Calculated properties

- Cs₂PdSb₂ in Cmcm: HSEsol conventional cell volume 762.6 Å³, number of atoms in the cell 20, volume per atom 38.13 Å³
- Ba₂Zn₂GePb in Amm2: SevenNet-l3i5 (machine-learned potential) cell volume V (Z = 2) 377.0 Å³
- rubidium tin iodide in Cmcm: DFT (r2SCAN) cell volume 867.2 Å³, number of atoms in the cell 20
- Cd₄Al₂PNO₄ in Cm: DFT-PBEsol cell volume (Z = 2) 364.7 Å³, volume per atom 15.20 Å³
- Zr3TaNi2 in Fmm2: DFT (r2SCAN) volume of the conventional unit cell (Z = 4) 418.3 Å³, volume per atom 17.43 Å³
- KScZr₂O₆ in Amm2: SevenNet-0 (machine-learned potential) conventional cell volume (Z = 2) 292.4 Å³, volume per atom 14.62 Å³
- LaErAg₂Si₂ in P-3m1: PET-OMat-S (machine-learned potential) conventional cell volume 131.3 Å³, number of formula units Z 1
- Ba₂InBSe₅ in Pmc2₁: DFT-PBE cell volume V 550.3 Å³, number of atoms in the cell 18
- Hf7AlN2 in Fm-3m: PET-MAD-S 1.6 (machine-learned potential) unit cell volume (Z = 4) 701.4 Å³, volume per atom 17.54 Å³
- Cd₃ZnSe₄ in I-42m: DFT-PBEsol unit-cell volume (16 atoms) 424.7 Å³
- Ta₂V₄O₉ in C2/c: r2SCANh cell volume (Z = 4) 658.2 Å³
- tungsten dioxide in Pbcn: r2SCAN+U volume of the unit cell 139.8 Å³, number of formula units Z 4, volume per atom 11.65 Å³
- Rh4Ir in P-3m1: DFT (r2SCAN) unit cell volume (Z = 1) 69.20 Å³
- LaGa₂ in P6/mmm: DFT (r2SCAN) unit cell volume (Z = 1) 71.70 Å³
- RbKGe₂I₆ in P1: DFT (r2SCAN) unit cell volume 844.4 Å³, number of atoms in the cell 20, volume per atom 42.22 Å³
- Cu2TeI6 in R-3: r2SCAN+rVV10+SOC conventional cell volume (hexagonal axes) 945.0 Å³, number of formula units Z 3
- GaAl₄PAs₄ in Imm2: PET-MAD-S 1.6 (machine-learned potential) unit-cell volume 447.7 Å³, number of formula units Z 2, volume per atom 22.39 Å³
- zinc metastannate in C2/m: MACE-MPA-0 (machine-learned potential) conventional cell volume 255.1 Å³, number of atoms in the cell 20, volume per atom 12.76 Å³
- AlGe₃Sb in Pnma: HSE06+D3 cell volume 490.2 Å³, number of atoms in the cell 20, volume per atom 24.51 Å³
- MgV₂Ga₄ in I4/mmm: r2SCAN+rVV10 unit cell volume (Z = 2) 213.6 Å³, volume per atom 15.26 Å³
- zirconium monosulfide in P4/nmm: DFT (r2SCAN) cell volume 72.10 Å³, number of atoms in the cell 4, volume per atom 18.02 Å³
- GeSn₈C in Cm: GAM volume of the unit cell 651.2 Å³, number of formula units Z 2
- ZrBe₂ in P6/mmm: DFT (r2SCAN) volume of the conventional unit cell 40.95 Å³, number of formula units Z 1
- 9R-barium ruthenate: optB88-vdW conventional cell volume (hexagonal axes) 625.1 Å³, number of formula units Z 9